First-principles data

PBEsol+DMFT run on Nb2W4C3N3 (P3m1) finished: electronic heat capacity coefficient γ = 7.63 mJ/(mol K²)